self-consistent phonons (a learned potential corrected by PBEsol, on DFT's structure as the potential relaxed it when warm) gives perovskite caesium calcium chloride (CsCaCl3) (temperature: 300) a phonon free energy Fph (300 K, SCPH, PBEsol-corrected machine-learning force field) of -60.0 meV/atom, a vibrational entropy at 300 K (SCPH, PBEsol-corrected ML potential) of 220.5 J/(mol K) and a dynamical stabilization temperature (SCPH, PBEsol-corrected potential) of 90 K.

self-consistent phonons (a learned potential corrected by PBEsol, on DFT's structure as the potential relaxed it when warm) gives Th2O2SeS (P4mm) (temperature: 300) a phonon free energy Fph (300 K, SCPH, PBEsol-corrected machine-learning force field) of -1.1 meV/atom, a vibrational entropy at 300 K (SCPH, PBEsol-corrected ML potential) of 169.8 J/(mol K) and a dynamical stabilization temperature (SCPH, PBEsol-corrected potential) of 0.0 K.